Calculated properties

Within r²SCAN with spin–orbit coupling, valence-band holes in potassium zinc bromide (K$_2$ZnBr$_4$) in P2$_1$, no. 4 is found to have a thermoelectric power at 300 K and a carrier density of 1e+18 cm⁻³ of 586 μV K⁻¹, a thermoelectric power at 300 K and a carrier density of 1e+19 cm⁻³ of 389 μV K⁻¹, a thermoelectric power at 300 K and a carrier density of 1e+20 cm⁻³ of 203 μV K⁻¹ and a thermoelectric power at 300 K and a carrier density of 1e+21 cm⁻³ of 71 μV K⁻¹. Electrons in Sr2AgCuO4 in P4/mmm was studied in HSE06 with spin–orbit coupling, where its thermoelectric power at 300 K and a carrier density of 1e+18 cm⁻³ equals 16 μV K⁻¹, its thermoelectric power at 300 K and a carrier density of 1e+19 cm⁻³ equals 16 μV K⁻¹, its thermoelectric power at 300 K and a carrier density of 1e+20 cm⁻³ equals 16 μV K⁻¹ and its thermoelectric power at 300 K and a carrier density of 1e+21 cm⁻³ equals 14 μV K⁻¹. Electrons in BiCuPtS3 in P212121 was studied in HSE06 with spin–orbit coupling, where its thermoelectric power at 300 K and a carrier density of 1e+18 cm⁻³ equals -460 μV K⁻¹, its thermoelectric power at 300 K and a carrier density of 1e+19 cm⁻³ equals -264 μV K⁻¹, its thermoelectric power at 300 K and a carrier density of 1e+20 cm⁻³ equals -98 μV K⁻¹ and its thermoelectric power at 300 K and a carrier density of 1e+21 cm⁻³ equals -62 μV K⁻¹. Valence-band holes in silver gallium aluminum sulfide (AgGaAl$_4$S$_8$) in P$\bar{4}$2m, no. 111 was studied in r²SCAN with spin–orbit coupling, where its thermoelectric power at 300 K and a carrier density of 1e+18 cm⁻³ equals 655 μV K⁻¹, its thermoelectric power at 300 K and a carrier density of 1e+19 cm⁻³ equals 456 μV K⁻¹, its thermoelectric power at 300 K and a carrier density of 1e+20 cm⁻³ equals 260 μV K⁻¹ and its thermoelectric power at 300 K and a carrier density of 1e+21 cm⁻³ equals 77 μV K⁻¹. Within HSE06 with spin–orbit coupling, holes in RbVO2(IO3)2 in P-1 (remark: The holes are so heavy that they may hop rather than move in bands, which the calculation assumes) is found to have a thermoelectric power at 300 K and a carrier density of 1e+18 cm⁻³ of 742 μV K⁻¹, a thermoelectric power at 300 K and a carrier density of 1e+19 cm⁻³ of 543 μV K⁻¹, a thermoelectric power at 300 K and a carrier density of 1e+20 cm⁻³ of 344 μV K⁻¹ and a thermoelectric power at 300 K and a carrier density of 1e+21 cm⁻³ of 134 μV K⁻¹. Within r²SCAN with spin–orbit coupling, electrons in La2Ti2O5Se2 in C2/m (remark: The undoped crystal's own electrons and holes change the coefficient by 10 μV/K or more up to 10¹⁹ per cm³ at 900 K, and the second set's often at heavier doping and lower temperature too. Those values hang on the gap, and on giving electrons and holes the same relaxation time. r2SCAN usually makes a gap too narrow. HSE06 gives these bands a gap of 1.50 eV) is found to have a thermoelectric power at 300 K and a carrier density of 1e+18 cm⁻³ of -541 μV K⁻¹, a thermoelectric power at 300 K and a carrier density of 1e+19 cm⁻³ of -344 μV K⁻¹ and a thermoelectric power at 300 K and a carrier density of 1e+20 cm⁻³ of -157 μV K⁻¹. Within r²SCAN with spin–orbit coupling, electrons in Cs2HfI6 in Fm-3m is found to have a thermoelectric power at 300 K and a carrier density of 1e+18 cm⁻³ of -677 μV K⁻¹, a thermoelectric power at 300 K and a carrier density of 1e+19 cm⁻³ of -479 μV K⁻¹, a thermoelectric power at 300 K and a carrier density of 1e+20 cm⁻³ of -283 μV K⁻¹ and a thermoelectric power at 300 K and a carrier density of 1e+21 cm⁻³ of -95 μV K⁻¹. Within HSE06 with spin–orbit coupling, valence-band holes in cesium potassium yttrium fluoride (Cs$_2$KYF$_6$) in Fm$\bar{3}$m, no. 225 (remark: The holes are so heavy that they may hop rather than move in bands, which the calculation assumes) is found to have a thermoelectric power at 300 K and a carrier density of 1e+18 cm⁻³ of 868 μV K⁻¹, a thermoelectric power at 300 K and a carrier density of 1e+19 cm⁻³ of 670 μV K⁻¹, a thermoelectric power at 300 K and a carrier density of 1e+20 cm⁻³ of 472 μV K⁻¹ and a thermoelectric power at 300 K and a carrier density of 1e+21 cm⁻³ of 274 μV K⁻¹. Within r²SCAN with spin–orbit coupling, electron carriers in CdI2-type HfSe$_2$ (remark: The undoped crystal's own electrons and holes change the coefficient by 10 μV/K or more up to 10¹⁸ per cm³ at 600 K and up to 10¹⁹ at 900 K, and the second set's often at heavier doping and lower temperature too. Those values hang on the gap, and on giving electrons and holes the same relaxation time. r2SCAN usually makes a gap too narrow. HSE06 gives these bands a gap of 0.96 eV) is found to have a thermoelectric power at 300 K and a carrier density of 1e+18 cm⁻³ of -574 μV K⁻¹, a thermoelectric power at 300 K and a carrier density of 1e+19 cm⁻³ of -377 μV K⁻¹, a thermoelectric power at 300 K and a carrier density of 1e+20 cm⁻³ of -193 μV K⁻¹ and a thermoelectric power at 300 K and a carrier density of 1e+21 cm⁻³ of -73 μV K⁻¹. Within HSE06 with spin–orbit coupling, holes in Sb2TeSe2 in R3m is found to have a thermoelectric power at 300 K and a carrier density of 1e+18 cm⁻³ of 320 μV K⁻¹, a thermoelectric power at 300 K and a carrier density of 1e+19 cm⁻³ of 167 μV K⁻¹, a thermoelectric power at 300 K and a carrier density of 1e+20 cm⁻³ of 138 μV K⁻¹ and a thermoelectric power at 300 K and a carrier density of 1e+21 cm⁻³ of 38 μV K⁻¹. Electron carriers in Sr$_3$BO$_3$P in P6$_3$/mmc, no. 194 was studied in r²SCAN with spin–orbit coupling, where its thermoelectric power at 300 K and a carrier density of 1e+18 cm⁻³ equals -389 μV K⁻¹, its thermoelectric power at 300 K and a carrier density of 1e+19 cm⁻³ equals -219 μV K⁻¹, its thermoelectric power at 300 K and a carrier density of 1e+20 cm⁻³ equals -146 μV K⁻¹ and its thermoelectric power at 300 K and a carrier density of 1e+21 cm⁻³ equals -77 μV K⁻¹. Within HSE06 with spin–orbit coupling, electron carriers in β-Ca$_2$SiO$_4$ is found to have a thermoelectric power at 300 K and a carrier density of 1e+18 cm⁻³ of -396 μV K⁻¹, a thermoelectric power at 300 K and a carrier density of 1e+19 cm⁻³ of -206 μV K⁻¹ and a thermoelectric power at 300 K and a carrier density of 1e+20 cm⁻³ of -65 μV K⁻¹. Within HSE06 with spin–orbit coupling, electrons in CaPdTe in P63/mmc is found to have a thermoelectric power at 300 K and a carrier density of 1e+18 cm⁻³ of -194 μV K⁻¹, a thermoelectric power at 300 K and a carrier density of 1e+19 cm⁻³ of -71 μV K⁻¹, a thermoelectric power at 300 K and a carrier density of 1e+20 cm⁻³ of -62 μV K⁻¹ and a thermoelectric power at 300 K and a carrier density of 1e+21 cm⁻³ of -83 μV K⁻¹. Valence-band holes in aluminum germanide (Al$_6$Ge$_5$) in R$\bar{3}$c, no. 167 was studied in r²SCAN with spin–orbit coupling (remark: The undoped crystal's own electrons and holes change the coefficient by 10 μV/K or more up to 10¹⁸ per cm³ at 600 K and up to 10¹⁹ at 900 K, and the second set's often at heavier doping and lower temperature too. Those values, of which some even have their sign reversed, hang on the gap, and on giving electrons and holes the same relaxation time. r2SCAN usually makes a gap too narrow. HSE06 gives these bands a gap of 0.78 eV), where its thermoelectric power at 300 K and a carrier density of 1e+18 cm⁻³ equals 422 μV K⁻¹, its thermoelectric power at 300 K and a carrier density of 1e+19 cm⁻³ equals 232 μV K⁻¹, its thermoelectric power at 300 K and a carrier density of 1e+20 cm⁻³ equals 100 μV K⁻¹ and its thermoelectric power at 300 K and a carrier density of 1e+21 cm⁻³ equals 66 μV K⁻¹. Within HSE06 with spin–orbit coupling, electron carriers in Na$_6$S$_2$O$_8$ClF in Fm$\bar{3}$m, no. 225 is found to have a thermoelectric power at 300 K and a carrier density of 1e+18 cm⁻³ of -417 μV K⁻¹, a thermoelectric power at 300 K and a carrier density of 1e+19 cm⁻³ of -225 μV K⁻¹ and a thermoelectric power at 300 K and a carrier density of 1e+20 cm⁻³ of -75 μV K⁻¹. Within HSE06, valence-band holes in Bi$_2$PrO$_4$I in P4/mmm, no. 123 is found to have a thermoelectric power at 300 K and a carrier density of 1e+18 cm⁻³ of 608 μV K⁻¹, a thermoelectric power at 300 K and a carrier density of 1e+19 cm⁻³ of 409 μV K⁻¹, a thermoelectric power at 300 K and a carrier density of 1e+20 cm⁻³ of 213 μV K⁻¹ and a thermoelectric power at 300 K and a carrier density of 1e+21 cm⁻³ of 50 μV K⁻¹. Within HSE06 with spin–orbit coupling, valence-band holes in CaTiB$_2$O$_6$ in R$\bar{3}$, no. 148 is found to have a thermoelectric power at 300 K and a carrier density of 1e+18 cm⁻³ of 702 μV K⁻¹, a thermoelectric power at 300 K and a carrier density of 1e+19 cm⁻³ of 505 μV K⁻¹, a thermoelectric power at 300 K and a carrier density of 1e+20 cm⁻³ of 311 μV K⁻¹ and a thermoelectric power at 300 K and a carrier density of 1e+21 cm⁻³ of 143 μV K⁻¹. Electron carriers in barium yttrium copper sulfide (Ba$_2$YCu$_5$S$_6$) in C2/m, no. 12 was studied in r²SCAN with spin–orbit coupling (remark: The undoped crystal's own electrons and holes change the coefficient by 10 μV/K or more up to 10¹⁸ per cm³ at 900 K, and the second set's often at heavier doping and lower temperature too. Those values hang on the gap, and on giving electrons and holes the same relaxation time. r2SCAN usually makes a gap too narrow. HSE06 gives these bands a gap of 1.83 eV), where its thermoelectric power at 300 K and a carrier density of 1e+18 cm⁻³ equals -519 μV K⁻¹, its thermoelectric power at 300 K and a carrier density of 1e+19 cm⁻³ equals -321 μV K⁻¹, its thermoelectric power at 300 K and a carrier density of 1e+20 cm⁻³ equals -127 μV K⁻¹ and its thermoelectric power at 300 K and a carrier density of 1e+21 cm⁻³ equals -36 μV K⁻¹. Valence-band holes in CH$_3$NH$_3$AsO$_2$·H$_2$O in P2$_1$, no. 4 was studied in r²SCAN with spin–orbit coupling, where its thermoelectric power at 300 K and a carrier density of 1e+18 cm⁻³ equals 592 μV K⁻¹, its thermoelectric power at 300 K and a carrier density of 1e+19 cm⁻³ equals 393 μV K⁻¹, its thermoelectric power at 300 K and a carrier density of 1e+20 cm⁻³ equals 196 μV K⁻¹ and its thermoelectric power at 300 K and a carrier density of 1e+21 cm⁻³ equals 35 μV K⁻¹. Within r²SCAN with spin–orbit coupling, electron carriers in lanthanum tantalum oxide (LaTa$_7$O$_{19}$) in P$\bar{6}$c2, no. 188 is found to have a thermoelectric power at 300 K and a carrier density of 1e+18 cm⁻³ of -597 μV K⁻¹, a thermoelectric power at 300 K and a carrier density of 1e+19 cm⁻³ of -400 μV K⁻¹, a thermoelectric power at 300 K and a carrier density of 1e+20 cm⁻³ of -211 μV K⁻¹ and a thermoelectric power at 300 K and a carrier density of 1e+21 cm⁻³ of -53 μV K⁻¹. Electron carriers in silver cadmium aluminum telluride (AgCdAlTe$_3$) in Cm, no. 8 was studied in HSE06 with spin–orbit coupling, where its thermoelectric power at 300 K and a carrier density of 1e+18 cm⁻³ equals -245 μV K⁻¹, its thermoelectric power at 300 K and a carrier density of 1e+19 cm⁻³ equals -91 μV K⁻¹ and its thermoelectric power at 300 K and a carrier density of 1e+20 cm⁻³ equals -66 μV K⁻¹. Within HSE06 with spin–orbit coupling, electrons in Ca6SnO8 in Fm-3m is found to have a thermoelectric power at 300 K and a carrier density of 1e+18 cm⁻³ of -379 μV K⁻¹, a thermoelectric power at 300 K and a carrier density of 1e+19 cm⁻³ of -190 μV K⁻¹ and a thermoelectric power at 300 K and a carrier density of 1e+20 cm⁻³ of -57 μV K⁻¹. Valence-band holes in calciotantite (Ta$_4$CaO$_{11}$) was studied in HSE06 with spin–orbit coupling, where its thermoelectric power at 300 K and a carrier density of 1e+18 cm⁻³ equals 535 μV K⁻¹, its thermoelectric power at 300 K and a carrier density of 1e+19 cm⁻³ equals 340 μV K⁻¹, its thermoelectric power at 300 K and a carrier density of 1e+20 cm⁻³ equals 172 μV K⁻¹ and its thermoelectric power at 300 K and a carrier density of 1e+21 cm⁻³ equals 92 μV K⁻¹. Valence-band holes in cesium lanthanum cadmium telluride (CsLaCdTe$_3$) in Cmcm, no. 63 was studied in r²SCAN with spin–orbit coupling, where its thermoelectric power at 300 K and a carrier density of 1e+18 cm⁻³ equals 481 μV K⁻¹, its thermoelectric power at 300 K and a carrier density of 1e+19 cm⁻³ equals 289 μV K⁻¹, its thermoelectric power at 300 K and a carrier density of 1e+20 cm⁻³ equals 135 μV K⁻¹ and its thermoelectric power at 300 K and a carrier density of 1e+21 cm⁻³ equals 39 μV K⁻¹. Within r²SCAN with spin–orbit coupling, electron carriers in Y$_2$SiO$_7$C in P$\bar{1}$, no. 2 is found to have a thermoelectric power at 300 K and a carrier density of 1e+18 cm⁻³ of -747 μV K⁻¹, a thermoelectric power at 300 K and a carrier density of 1e+19 cm⁻³ of -549 μV K⁻¹, a thermoelectric power at 300 K and a carrier density of 1e+20 cm⁻³ of -351 μV K⁻¹ and a thermoelectric power at 300 K and a carrier density of 1e+21 cm⁻³ of -153 μV K⁻¹. Within r²SCAN with spin–orbit coupling, valence-band holes in Pb$_4$SeBr$_6$ in Imm2, no. 44 is found to have a thermoelectric power at 300 K and a carrier density of 1e+18 cm⁻³ of 725 μV K⁻¹, a thermoelectric power at 300 K and a carrier density of 1e+19 cm⁻³ of 526 μV K⁻¹ and a thermoelectric power at 300 K and a carrier density of 1e+20 cm⁻³ of 329 μV K⁻¹.